Task: estimate the r2SCAN result for Ti8ON7 (Fm-3m).
Answer: bulk modulus 284 GPa

Q: What does r2SCAN give for Zr2ON2 (P1)?
A: The bulk modulus is 213 GPa.

Q: What does r2SCAN give for SrRhPdGa2 (I-4m2)?
A: The bulk modulus is 78 GPa.

Task: estimate the PBEsol result for V3SiN (Cmcm).
Answer: bulk modulus 236 GPa

Task: estimate the PBEsol result for Hf2TiPt3Zn3 (Cmcm).
Answer: bulk modulus 174 GPa

Task: estimate the r2SCAN result for FeCu2Al3 (P4/mmm).
Answer: bulk modulus 135 GPa

Q: What does r2SCAN give for ZrNi5Sb (P4/mmm)?
A: The bulk modulus is 156 GPa.

Task: estimate the PBEsol result for CaMgZn2Bi2N6 (P1).
Answer: bulk modulus 111 GPa